crystal & symmetry & functional & remark & result \\
\hline
AlAsO4 & F-43m & r2SCAN-L & - & unit-cell volume 480.9 Å³; number of atoms in the cell 24; volume per atom 20.04 Å³ \\
α-cristobalite aluminum phosphate & - & LDA & - & unit-cell volume 343.4 Å³; number of atoms in the cell 24; volume per atom 14.31 Å³ \\
MgO$_2$Sn & P4mm & rev-vdW-DF2 & - & unit-cell volume (Z = 1) 71.82 Å³ \\
PtZn & Pmmn & r2SCAN & - & unit-cell volume (Z = 2) 58.40 Å³ \\
Cr$_3$Ir$_3$Rh$_2$ & Immm & r2SCAN & - & unit-cell volume 218.4 Å³; number of atoms in the cell 16; volume per atom 13.65 Å³ \\
Ge7Si & Cm & MACE-MPA-0 (machine-learned potential) & - & unit-cell volume 366.5 Å³; number of formula units Z 2; volume per atom 22.91 Å³ \\
BBaBiS$_4$ & C2/m & r2SCAN & - & unit-cell volume (Z = 4) 713.8 Å³; volume per atom 25.49 Å³ \\
FeAsO$_4$ (ferric arsenate) & Pmn2$_1$ & PBEsol & not the ground state & unit-cell volume 135.3 Å³; number of atoms in the cell 12 \\
Ag$_2$SnTe$_3$ & C2/m & r2SCAN+rVV10 & - & unit-cell volume 628.8 Å³; number of atoms in the cell 24 \\
As$_2$Ba$_3$P & P$\bar{6}$2m & r2SCAN & - & unit-cell volume (12 atoms) 424.0 Å³; volume per atom 35.34 Å³ \\
HgZnSSe & P3m1 & MACE-MPA-0 (machine-learned potential) & - & unit-cell volume 303.7 Å³; number of atoms in the cell 12; volume per atom 25.30 Å³ \\
Ni$_3$Ti$_2$V & R$\bar{3}$m & r2SCAN & - & unit-cell volume (hexagonal axes) 232.0 Å³; number of formula units Z 3 \\